Calculated properties

Task: estimate the DFT-PBEsol result for BaScMg (space group Imma).
Answer: polycrystalline longitudinal sound velocity 3.266 km s⁻¹, aggregate shear-wave velocity V_S 1.623 km s⁻¹ and θ_D from the mean sound velocity 169.4 K

Q: What does DFT-HSE06 give for ordered Ta0.5Nb0.5Pt4 (space group P4/m)?
A: The polycrystalline longitudinal sound velocity is 4.495 km s⁻¹, the aggregate shear-wave velocity V_S is 2.165 km s⁻¹ and the θ_D from the mean sound velocity is 290.9 K.

Task: estimate the DFT-PBEsol result for Ga4Se2TeS3 (space group P1).
Answer: polycrystalline longitudinal sound velocity 3.601 km s⁻¹, aggregate shear-wave velocity V_S 2.114 km s⁻¹ and θ_D from the mean sound velocity 242.0 K

Task: estimate the rVV10 result for SnTe2 (space group Pa-3) (starting from the pyrite prototype).
Answer: polycrystalline longitudinal sound velocity 2.559 km s⁻¹, aggregate shear-wave velocity V_S 0.834 km s⁻¹ and θ_D from the mean sound velocity 84.39 K